Calculated properties

Compound, Symmetry, Case, Method, Result
GaV2O5, C2/c, at 300 K, r2SCAN+U, phonon thermal conductivity (κ_ph) 3.5 W/(m·K); lattice thermal conductivity κ_l in the absence of isotopic disorder 3.5 W/(m·K); lattice thermal conductivity of a polycrystal with 100 nm grains 3.1 W/(m·K); lattice thermal diffusivity 1.3 mm²/s; constant-volume heat capacity 2.60 MJ/(m³ K); heat-capacity-weighted anharmonic linewidth (% of frequency) 3.9
LaY2In9, "P4/mmm, tetragonal", -, r2SCAN, unscreened Drude plasma energy 5.53 eV; lowest volume plasmon energy E_p 12.03 eV; Q_LSP (−ε′/ε″) at 633 nm 0.67; solar absorptance α_s (opaque) 29 %; visible light transmittance of a 10 nm film 18 %; hyperbolic bandwidth 0.00 eV